Simulation summary

When Lu3YO6 [Pm, #6] is calculated with DFT (PBEsol), the unit cell volume is 126.9 Å³, the number of atoms in the cell is 10 and the volume per atom is 12.69 Å³.
We ran r²SCAN+rVV10 on AgHgCdInSe4 [I-4, #82] and found that its unit cell volume is 450.2 Å³, its number of formula units Z is 2 and its volume per atom is 28.14 Å³.
We ran r²SCAN+rVV10 on Nb4SiTe4 [P4/mcc, #124] and found that its unit cell volume is 534.1 Å³, its number of atoms in the cell is 18 and its volume per atom is 29.67 Å³.
When B27-TiB is calculated with DFT (r2SCAN), the unit cell volume (8 atoms) is 84.89 Å³.
We ran SevenNet-0 (machine-learned potential) on TiVMoCo [Imm2, #44] and found that its unit cell volume (8 atoms) is 111.5 Å³.
When Sn2GeSe6 [P-3m1, #164] is calculated with vdW-DF3-opt1, the unit cell volume is 219.7 Å³ and the number of atoms in the cell is 9.
We ran GFN1-xTB (tight binding) on GaP and found that its unit cell volume is 180.2 Å³, its number of atoms in the cell is 8 and its volume per atom is 22.52 Å³.
We ran DFT (r2SCAN) on LiCe2Ir4Si3 [P-4m2, #115] and found that its unit cell volume is 169.8 Å³ and its number of formula units Z is 1.
We ran PET-OMat-S (machine-learned potential) on Co4Cu3 [I4/mmm, #139] and found that its unit cell volume is 157.8 Å³ and its number of atoms in the cell is 14.
We ran SOGGA on Hf3TaCN3 [Pm-3m] and found that its unit cell volume (8 atoms) is 89.82 Å³.
When U3P3S [R-3, #148] is calculated with DFT (r2SCAN), the unit cell volume (hexagonal axes, 42 atoms) is 876.1 Å³.
We ran DFT (r2SCAN) on Zr6VRh5 [Immm] and found that its unit cell volume (24 atoms) is 429.1 Å³ and its volume per atom is 17.88 Å³.
When AlB2-type ScZn2 is calculated with DFT (r2SCAN), the unit cell volume is 51.25 Å³ and the number of atoms in the cell is 3.
When In2Ga2N3Sb [P1, #1] is calculated with SevenNet-l3i5 (machine-learned potential), the unit cell volume is 149.7 Å³ and the number of atoms in the cell is 8.
When V3WAl2C2 [P3m1, #156] is calculated with DFT (r2SCAN), the unit cell volume (8 atoms) is 97.56 Å³ and the volume per atom is 12.20 Å³.
We ran PET-MAD-S 1.6 (machine-learned potential) on Nb2N [P-3m1, #164] and found that its unit cell volume is 41.07 Å³ and its number of atoms in the cell is 3.